When Tl2SBr5Cl (I4mm) is calculated with DFT-HSE06, the formation enthalpy is -0.43 eV per atom.
When Ba3RuP3 (C2/m) is calculated with DFT-r2SCAN, the formation enthalpy is -1.09 eV per atom.